Computed values

francisite-type BiBrCu3O8Se2 was studied in r2SCAN+rVV10 shifted to the HSE06 gap, where its onset of direct absorption at 1 per μm equals 3.21 eV, its calculated onset above band gap equals 0.28 eV, its onset of direct absorption at 10 per μm equals 3.30 eV, its direct absorption at 589 nm equals 0.00 per μm and its efficiency of an ideal solar cell 0.5 μm thick by direct absorption equals 2.6 %.

Within r2SCAN+U, Ba4NaO12Pu3 [C2/m] is found to have an electrons per atom (filled shells, Ba 5p) of 5.9, a band centre from the valence band top (filled shells, Ba 5p) of -12.02 eV, an electrons per atom (filled shells, Pu 6d) of 1.6, a band centre from the valence band top (filled shells, Pu 6d) of -3.75 eV, an electrons per atom (filled shells, Pu 5f) of 4.8 and a band centre from the valence band top (filled shells, Pu 5f) of -1.84 eV.

Within r2SCAN+U, Cd2PtPuO6 [C2/m] is found to have a states at the Fermi level per eV per atom of its element (Cd 4d) of 0.009, a states at the Fermi level per eV per atom of its element (Pt 5d) of 1.00, a states at the Fermi level per eV per atom of its element (Pu 6d) of 0.023, a states at the Fermi level per eV per atom of its element (Pu 5f) of 0.32 and a states at the Fermi level per eV per atom of its element (O 2p) of 0.15.

Within r2SCAN50, As3Ga6InP4 [R3m] is found to have a calculated band gap of 3.97 eV.

Within r2SCAN+U+rVV10, Br2ClMo [Pmmn] is found to have a mean field temperature of 629 K, a Curie Weiss temperature of -676 K, a magnon bandwidth of 104 meV and a fastest magnon speed of 50 km/s.

Cu5Na2O14Si4 [P-1] was studied in DFT (r2SCAN), where its nearest neighbours (Si–O) equals 1.61 Å, its nearest neighbours (Cu–O) equals 1.87 Å and its nearest neighbours (Na–O) equals 2.32 Å.

Sc2CoNiGa10 [P4/mmm] was studied in DFT (r2SCAN), where its states at the Fermi level per eV per atom of its element (Sc 3d) equals 0.38, its states at the Fermi level per eV per atom of its element (Co 3d) equals 0.53, its states at the Fermi level per eV per atom of its element (Ni 3d) equals 0.27, its states at the Fermi level per eV per atom of its element (Ga 4s) equals 0.038 and its states at the Fermi level per eV per atom of its element (Ga 4p) equals 0.15.

Within r2SCAN+rVV10, As4CaY3 [P2/c] is found to have a nearest neighbours (Y–As) of 2.87 Å and a nearest neighbours (Ca–As) of 2.95 Å.